r2SCAN+SOC gives rutile tin dioxide (space group P42/mnm) (ε_biax = -3.6% in the (100) plane, all other strains zero) a total energy per atom referenced to zero strain of 50.67 meV/atom and a half-trace of the in-plane stress tensor (compression negative) of -19.12 GPa. PET-MAD-S 1.6 (machine-learned potential) predicts that rhombohedral Pb6CdSTe6 (space group R3m) ((0001) biaxial strain, ε = -0.5%) has a total energy per atom referenced to zero strain of 0.271 meV/atom and a half-trace of the in-plane stress tensor (compression negative) of -0.281 GPa. SevenNet-0 (machine-learned potential) predicts that TaMo15 (space group Pm-3m) (+1% biaxial strain in the (001) plane) has a total energy per atom referenced to zero strain of 2.187 meV/atom and a half-trace of the in-plane stress tensor (compression negative) of 2.163 GPa. MACE-MPA-0 (machine-learned potential) gives hexagonal CuCrO2 (cuprous chromite) (space group P63/mmc) ((0001) biaxial strain, ε = +0.75%) a total energy per atom referenced to zero strain of 0.918 meV/atom and a half-trace of the in-plane stress tensor (compression negative) of 1.692 GPa. MACE-MPA-0 (machine-learned potential) gives orthorhombic TiNb5NiPt (space group Pmm2) ((100) biaxial strain, ε = +0.75%) a total energy per atom referenced to zero strain of 2.094 meV/atom and a half-trace of the in-plane stress tensor (compression negative) of 2.626 GPa. vdW-DF3-opt2 predicts that trigonal In2NP (space group P3m1) ((0001) biaxial strain, ε = +1.5%) has a total energy per atom referenced to zero strain of 3.507 meV/atom and a half-trace of the in-plane stress tensor (compression negative) of 1.830 GPa. PET-OMat-S+D3(BJ) (machine-learned potential) predicts that rhombohedral Ga3Al2PAs4 (space group R3m) (-2.4% axial strain along [11-20] at fixed cross-section) has a total energy per atom referenced to zero strain of 5.629 meV/atom and a uniaxial stress (tension positive) of -3.425 GPa. DFT-PBEsol gives RbGaH4 (space group F-43m) (+0.5% biaxial strain in the (111) plane) a total energy per atom referenced to zero strain of 0.049 meV/atom and a half-trace of the in-plane stress tensor (compression negative) of 0.091 GPa. DFT-PBEsol predicts that ilmenite-type lithium niobate (space group R-3) (+2.25% axial strain along [1-100] at fixed cross-section) has a total energy per atom referenced to zero strain of 3.525 meV/atom and a uniaxial stress (tension positive) of 4.671 GPa. DFT-PBEsol gives orthorhombic W3MoO12 (space group Pmmm) ((010) biaxial strain, ε = -0.8%) a total energy per atom referenced to zero strain of 2.690 meV/atom and a half-trace of the in-plane stress tensor (compression negative) of -3.650 GPa. DFT-r2SCAN gives tetragonal zirconium dioxide (ε_biax = +2% in the (100) plane, all other strains zero) a total energy per atom referenced to zero strain of 9.856 meV/atom and a half-trace of the in-plane stress tensor (compression negative) of 6.981 GPa. DFT-r2SCAN gives strontium pyroantimonate weberite ((001) biaxial strain, ε = -1.6%) a total energy per atom referenced to zero strain of 7.255 meV/atom and a half-trace of the in-plane stress tensor (compression negative) of -5.453 GPa. r2SCAN+D3(BJ) predicts that laitakarite (Bi4Se3) (uniaxial [0001] strain of -2.4%) has a total energy per atom referenced to zero strain of 1.487 meV/atom and a uniaxial stress (tension positive) of -0.657 GPa. SevenNet-l3i5+D3(BJ) (machine-learned potential) predicts that monoclinic Ca2NbN3 (space group C2/c) ((010) biaxial strain, ε = -2%) has a total energy per atom referenced to zero strain of 5.916 meV/atom and a half-trace of the in-plane stress tensor (compression negative) of -3.082 GPa. DFT-r2SCAN predicts that hexagonal CaCdAsH (space group P63mc) (uniaxial [11-20] strain of +1%) has a total energy per atom referenced to zero strain of 0.521 meV/atom and a uniaxial stress (tension positive) of 0.826 GPa. MACE-MPA-0 (machine-learned potential) predicts that rhombohedral K2TlAsCl6 (space group R3) ((11-20) biaxial strain, ε = +1.6%) has a total energy per atom referenced to zero strain of 0.855 meV/atom and a half-trace of the in-plane stress tensor (compression negative) of 0.250 GPa.